{"formula": "ScHf8TiN12", "sg": "P-1, triclinic", "xc": "r2SCAN", "net moment per formula unit [μB]": 0.00}
{"formula": "FeBr2 (iron(II) bromide)", "sg": "P-3m1, trigonal", "xc": "PBE", "magnetic moment [μB/formula unit]": 4.00}
{"formula": "Ga2Te3 (gallium(III) telluride)", "sg": "Cc, monoclinic", "xc": "r2SCANh", "magnetic moment [μB/formula unit]": 0.00}
{"formula": "CaBeGe", "sg": "P63/mmc", "xc": "PBEsol", "magnetic moment [μB per formula unit]": 0.00}
{"formula": "PbNiBO4", "sg": "Ccc2, orthorhombic", "xc": "r2SCAN", "remark": "another spin order may be lower", "total spin moment [μB per formula unit]": 2.39}
{"formula": "millerite (nickel(II) sulfide)", "sg": "R3m, rhombohedral", "xc": "AM05", "magnetic moment [μB per formula unit]": 0.00}
{"formula": "rock-salt tin selenide", "sg": "Fm-3m, cubic", "xc": "r2SCAN+rVV10", "net moment [μB/formula unit]": 0.00}
{"formula": "Ag3ScGeO5", "sg": "Cc, monoclinic", "xc": "r2SCAN", "magnetic moment per formula unit [μB]": 0.00}
{"formula": "La2CoFeO6", "sg": "P4/mmm, tetragonal", "xc": "PBE", "remark": "another spin order may be lower", "magnetic moment [μB per formula unit]": 4.49}
{"formula": "CaGdAlO4", "sg": "C2/m", "xc": "PBE", "net moment [μB/formula unit]": 0.00}
{"formula": "CeMo2SbO9", "sg": "C2/c, monoclinic", "xc": "r2SCAN+U", "net magnetic moment [μB/formula unit]": 1.00}
{"formula": "Ca2MnO4 (dicalcium manganate)", "sg": "I4/mmm, tetragonal", "xc": "PBEsol", "remark": "not the ground state", "net moment [μB/formula unit]": 3.00}
{"formula": "KNi2GeP", "sg": "P2_1/m, monoclinic", "xc": "r2SCAN", "magnetic moment [μB/formula unit]": 0.00}
{"formula": "Mn4SnSb3", "sg": "P-6m2", "xc": "r2SCAN", "total magnetic moment per formula unit [μB]": 14.46}
{"formula": "KCrF6", "sg": "R-3, rhombohedral", "xc": "r2SCAN+U", "remark": "the magnetic order is undecided", "magnetic moment [μB/formula unit]": 1.00}
{"formula": "CoTi2Al", "sg": "R3m, rhombohedral", "xc": "LDA", "net moment per formula unit [μB]": 0.05}